Simulation summary

Ag1 K5 O2 Se1 [P4/mmm] / PET-MAD-S 1.6 (machine-learned potential) / cell volume V: 253.8 Å³ / number of atoms in the cell: 9
Al2 S5 Zn2 [C2] / HSE06 hybrid DFT / cell volume: 378.4 Å³ / number of formula units Z: 2
As1 Ca2 Rb2 Sb1 [P4mm] / vdW-DF2 / unit cell volume: 239.3 Å³ / number of formula units Z: 1
Zn6S5Te [Cm] / GGA-PBE / unit cell volume: 519.0 Å³ / number of atoms in the cell: 24
Al3 Ga2 In1 N6 [P3m1] / r2SCAN meta-GGA / unit cell volume (Z = 1): 138.5 Å³ / volume per atom: 11.54 Å³
Pd2AuTl [Pm-3m] / r2SCAN meta-GGA / unit cell volume: 278.9 Å³ / number of atoms in the cell: 16
AuPbBi [Fddd] / GGA-PBEsol / unit cell volume: 1224 Å³ / number of formula units Z: 16 / volume per atom: 25.50 Å³
Ag4InSn2Sb [Pmm2] / GGA-PBEsol / unit cell volume: 171.0 Å³ / number of formula units Z: 1
Bi1 P1 Sc2 [R3m] / r2SCAN meta-GGA / unit cell volume (hexagonal axes, 12 atoms): 271.7 Å³
rocksaline MgMoN$_{2}$ / DFT-LDA / cell volume (Z = 2): 74.83 Å³
Ni17 Pu2 [P6$_{3}$/mmc] / r2SCAN meta-GGA / volume of the conventional unit cell: 467.0 Å³ / number of atoms in the cell: 38 / volume per atom: 12.29 Å³
LiMnF4 [P1] / r2SCAN+U / unit cell volume (Z = 3): 345.2 Å³